First-principles data

## cubic cadmium fluoride
r²SCAN results
conduction-band effective mass: 0.40 m_0
experiment: electron mass = 0.4 m_e

## KNbTe2 (space group P63/mmc)
r²SCAN+rVV10 results
mass per unit volume: 5.76 g/cm³
energy above the convex hull of competing phases: 42 meV per atom
cohesive energy per atom: 3.96 eV/atom

## CsCl-type PdCa (space group Pm-3m)
r²SCAN results
remark: doubtful
⟨v_F⟩: 4.994 10⁵ m/s

## Pt6Ag2B (space group Fm-3m, No. 225)
r²SCAN results
V/N: 15.0 Å^3/atom